Within r2SCAN + SOC, PdSrTe (No. 194) is found to have a spin splitting of the valence band of 0.00 meV, an α (VB spin splitting) of 0.00 eV Å, a conduction-electron spin splitting of 0.00 meV and a k-linear conduction-band spin-splitting coefficient of 0.00 eV Å.
ordered Ba2NBr0.5Cl0.5 (No. 166) was studied in r2SCAN + SOC, where its spin splitting of the valence band equals 0.00 meV, its α (VB spin splitting) equals 0.00 eV Å, its conduction-electron spin splitting equals 0.00 meV and its k-linear conduction-band spin-splitting coefficient equals 0.00 eV Å.
FrK3S2 (No. 26) was studied in r2SCAN + SOC, where its spin splitting of the valence band equals 3 meV, its α (VB spin splitting) equals 0.08 eV Å and its conduction-electron spin splitting equals 0.00 meV.
Within r2SCAN + SOC, Y12SnSi4S28 (P1) is found to have a spin splitting of the valence band of 7 meV and a conduction-electron spin splitting of 0.00 meV.
Cl6Pb4Se (No. 8) was studied in r2SCAN + SOC, where its spin splitting of the valence band equals 120 meV, its conduction-electron spin splitting equals 15 meV and its k-linear conduction-band spin-splitting coefficient equals 0.30 eV Å.
Within r2SCAN + SOC, CaLa2Ta2N6 (I4/mmm) is found to have a spin splitting of the valence band of 0.00 meV, an α (VB spin splitting) of 0.00 eV Å, a conduction-electron spin splitting of 0.00 meV and a k-linear conduction-band spin-splitting coefficient of 0.00 eV Å.
Br6LaRbZn (No. 163) was studied in r2SCAN + SOC, where its spin splitting of the valence band equals 0.00 meV, its α (VB spin splitting) equals 0.00 eV Å, its conduction-electron spin splitting equals 0.00 meV and its k-linear conduction-band spin-splitting coefficient equals 0.00 eV Å.
C4H10BN3 (No. 14) was studied in r2SCAN + SOC, where its spin splitting of the valence band equals 0.00 meV, its α (VB spin splitting) equals 0.00 eV Å, its conduction-electron spin splitting equals 0.00 meV and its k-linear conduction-band spin-splitting coefficient equals 0.00 eV Å.
Ca2GaO5Rh (No. 36) was studied in r2SCAN + SOC, where its spin splitting of the valence band equals 11 meV, its α (VB spin splitting) equals 0.10 eV Å and its conduction-electron spin splitting equals 0.00 meV.
Ge2K3Nb3O13 (No. 189) was studied in r2SCAN + SOC, where its spin splitting of the valence band equals 0.00 meV and its conduction-electron spin splitting equals 0.00 meV.
Within r2SCAN + SOC, Na2LiSbCl6 (R3) is found to have a spin splitting of the valence band of 4 meV, a conduction-electron spin splitting of 20 meV and a k-linear conduction-band spin-splitting coefficient of 0.17 eV Å.
Se2Y (No. 71) was studied in r2SCAN + SOC, where its spin splitting of the valence band equals 0.00 meV, its α (VB spin splitting) equals 0.00 eV Å, its conduction-electron spin splitting equals 0.00 meV and its k-linear conduction-band spin-splitting coefficient equals 0.00 eV Å.
Within r2SCAN + SOC, Tl3AcAs2O6 (P-3m1) is found to have a spin splitting of the valence band of 0.00 meV, an α (VB spin splitting) of 0.00 eV Å, a conduction-electron spin splitting of 0.00 meV and a k-linear conduction-band spin-splitting coefficient of 0.00 eV Å.
Ba3Ge2MgO8 (No. 164) was studied in r2SCAN + SOC, where its spin splitting of the valence band equals 0.00 meV, its α (VB spin splitting) equals 0.00 eV Å, its conduction-electron spin splitting equals 0.00 meV and its k-linear conduction-band spin-splitting coefficient equals 0.00 eV Å.
Within r2SCAN + SOC, Au2O3 (No. 43) is found to have a spin splitting of the valence band of 30 meV and a conduction-electron spin splitting of 85 meV.
C6H4CdN4S2 (No. 11) was studied in r2SCAN + SOC, where its spin splitting of the valence band equals 0.00 meV, its α (VB spin splitting) equals 0.00 eV Å, its conduction-electron spin splitting equals 0.00 meV and its k-linear conduction-band spin-splitting coefficient equals 0.00 eV Å.
Within r2SCAN + SOC, Al2GeLa2S8 (No. 36) is found to have a spin splitting of the valence band of 0.00 meV and a conduction-electron spin splitting of 0.00 meV.
LiO5SbSi (No. 15) was studied in r2SCAN + SOC, where its spin splitting of the valence band equals 0.00 meV, its α (VB spin splitting) equals 0.00 eV Å, its conduction-electron spin splitting equals 0.00 meV and its k-linear conduction-band spin-splitting coefficient equals 0.00 eV Å.
FLiP (No. 164) was studied in r2SCAN + SOC, where its spin splitting of the valence band equals 0.00 meV, its α (VB spin splitting) equals 0.00 eV Å, its conduction-electron spin splitting equals 0.00 meV and its k-linear conduction-band spin-splitting coefficient equals 0.00 eV Å.
Within r2SCAN + SOC, AsOSrZn (No. 164) is found to have a spin splitting of the valence band of 0.00 meV, an α (VB spin splitting) of 0.00 eV Å, a conduction-electron spin splitting of 0.00 meV and a k-linear conduction-band spin-splitting coefficient of 0.00 eV Å.
trirutile MgO6Sb2 was studied in r2SCAN + SOC, where its spin splitting of the valence band equals 0.00 meV, its α (VB spin splitting) equals 0.00 eV Å, its conduction-electron spin splitting equals 0.00 meV and its k-linear conduction-band spin-splitting coefficient equals 0.00 eV Å.
Within r2SCAN + SOC, GaS3Te (No. 14) is found to have a spin splitting of the valence band of 0.00 meV, an α (VB spin splitting) of 0.00 eV Å, a conduction-electron spin splitting of 0.00 meV and a k-linear conduction-band spin-splitting coefficient of 0.00 eV Å.
Within r2SCAN + SOC, Ge5Pt5Ta4 (No. 82) is found to have a spin splitting of the valence band of 18 meV, a conduction-electron spin splitting of 13 meV and a k-linear conduction-band spin-splitting coefficient of 0.21 eV Å.
Within r2SCAN + SOC, CaSc2ZrO6 (R3) is found to have a spin splitting of the valence band of 0.00 meV and a conduction-electron spin splitting of 16 meV.
K2P2Pd (No. 63) was studied in r2SCAN + SOC, where its spin splitting of the valence band equals 0.00 meV, its α (VB spin splitting) equals 0.00 eV Å, its conduction-electron spin splitting equals 0.00 meV and its k-linear conduction-band spin-splitting coefficient equals 0.00 eV Å.
InPS4 (No. 12) was studied in r2SCAN + SOC, where its spin splitting of the valence band equals 0.00 meV, its α (VB spin splitting) equals 0.00 eV Å, its conduction-electron spin splitting equals 0.00 meV and its k-linear conduction-band spin-splitting coefficient equals 0.00 eV Å.
Within r2SCAN + SOC, Rb5Li6B11O22 (C2) is found to have a spin splitting of the valence band of 1 meV and a conduction-electron spin splitting of 0.00 meV.
Within r2SCAN + SOC, C11H8Br3HgN3O (No. 12) is found to have a spin splitting of the valence band of 0.00 meV, an α (VB spin splitting) of 0.00 eV Å, a conduction-electron spin splitting of 0.00 meV and a k-linear conduction-band spin-splitting coefficient of 0.00 eV Å.
CaYCuTeSe2 (Cmcm) was studied in r2SCAN + SOC, where its spin splitting of the valence band equals 0.00 meV, its α (VB spin splitting) equals 0.00 eV Å, its conduction-electron spin splitting equals 0.00 meV and its k-linear conduction-band spin-splitting coefficient equals 0.00 eV Å.
GaInS3 (No. 12) was studied in r2SCAN + SOC, where its spin splitting of the valence band equals 0.00 meV, its α (VB spin splitting) equals 0.00 eV Å, its conduction-electron spin splitting equals 0.00 meV and its k-linear conduction-band spin-splitting coefficient equals 0.00 eV Å.
AlBaF7Zn (No. 14) was studied in r2SCAN + SOC, where its spin splitting of the valence band equals 0.00 meV, its α (VB spin splitting) equals 0.00 eV Å, its conduction-electron spin splitting equals 0.00 meV and its k-linear conduction-band spin-splitting coefficient equals 0.00 eV Å.
Within r2SCAN + SOC, C6H10Cl2N2O (No. 2) is found to have a spin splitting of the valence band of 0.00 meV, an α (VB spin splitting) of 0.00 eV Å, a conduction-electron spin splitting of 0.00 meV and a k-linear conduction-band spin-splitting coefficient of 0.00 eV Å.